{"formula": "GdAg8Hg15CdGa7S32", "sg": "P1", "xc": "r2SCAN", "remark": "the magnetic order is undecided", "magnetic moment per formula unit [μB]": 7.00}
{"formula": "Bi16Ti15SnO56", "sg": "P-1", "xc": "r2SCAN", "magnetic moment per formula unit [μB]": 0.00}
{"formula": "Al7Ru8IrO32", "sg": "P-1", "xc": "r2SCAN", "remark": "the magnetic order is undecided", "magnetic moment per formula unit [μB]": 0.00}
{"formula": "LaCo4Ni", "sg": "P-6m2", "xc": "r2SCAN", "magnetic moment per formula unit [μB]": 6.5}
{"formula": "CuAl5Se8", "sg": "F-43m", "xc": "r2SCAN", "magnetic moment per formula unit [μB]": 0.00}
{"formula": "Ca3Ti3Cu4", "sg": "Amm2", "xc": "r2SCAN", "magnetic moment per formula unit [μB]": 0.06}
{"formula": "Pr2MgNiO6", "sg": "P2_1/c", "xc": "r2SCAN", "remark": "4f moments left out", "magnetic moment per formula unit [μB]": 0.00}
{"formula": "Hf2Ta3C3Br", "sg": "P-3m1", "xc": "r²SCAN+rVV10", "magnetic moment per formula unit [μB]": 0.00}
{"formula": "SrMnInP", "sg": "P4/nmm", "xc": "r2SCAN", "remark": "another spin order may be lower", "magnetic moment per formula unit [μB]": 4.38}
{"formula": "LiCuF4", "sg": "I4/mcm", "xc": "r²SCAN+U", "magnetic moment per formula unit [μB]": 0.00}
{"formula": "RhGa5", "sg": "I4/mcm", "xc": "r2SCAN", "magnetic moment per formula unit [μB]": 0.00}
{"formula": "Pb4MgSe5", "sg": "I4", "xc": "r²SCAN+rVV10", "magnetic moment per formula unit [μB]": 0.00}
{"formula": "NiS2", "sg": "P-3m1", "xc": "r²SCAN+rVV10", "magnetic moment per formula unit [μB]": 0.00}
{"formula": "AcCuTeO6", "sg": "P312", "xc": "mBEEF", "remark": "other calculations of this phase find no net moment", "magnetic moment per formula unit [μB]": 2.00}
{"formula": "Zn3InGaS5", "sg": "R3m", "xc": "r²SCAN+rVV10", "magnetic moment per formula unit [μB]": 0.00}
{"formula": "MnFeCoNi", "sg": "Pmmm", "xc": "WC", "magnetic moment per formula unit [μB]": 0.00}